Computed values

Task: estimate the r2SCAN+U result for Ca2Fe2O5 in Fmmm.
Answer: max. atomic-sphere spin moment m_s 3.88 Bohr magnetons and ΔE (lowest non-altermagnetic order minus lowest altermagnetic order) -38 meV per magnetic atom
Experimentally, Ca2Fe2O5 (Pnma) has an ordered moment of 4.5 μB (for Fe, 4.2 K).

Q: What does r²SCAN give for NiIr2S4 in Fd-3m?
A: The max. atomic-sphere spin moment m_s is 0.84 Bohr magnetons.

Q: What does r²SCAN give for Co2PdZn8 in Immm?
A: The max. atomic-sphere spin moment m_s is 1.45 Bohr magnetons.

Task: estimate the r2SCAN+rVV10 result for 2H-VS2 in P6_3/mmc.
Answer: max. atomic-sphere spin moment m_s 0.91 Bohr magnetons